- tetragonal MgMn₂Rh₃ (P4/mmm, #123): DFT-r2SCAN (remark: doubtful: two programs disagree under PBEsol) n at 589 nm 2.334
- cubic Sc₆Mg₂CO (Fm3̄m, #225): DFT-r2SCAN electronic DOS at the Fermi energy 0.77 per eV per atom